{"compound": "Au8Sn3", "space_group": "C2/m", "method": "r2SCAN+rVV10", "unit cell volume [Å³]": 435.8, "number of atoms in the cell": 22, "volume per atom [Å³]": 19.81}